Simulation summary

crystal  symmetry  method  cell volume [Å³]  number of atoms in the cell  volume per atom [Å³]
PtAl4Sn  P4/mmm  r2SCAN  118.4  6  19.73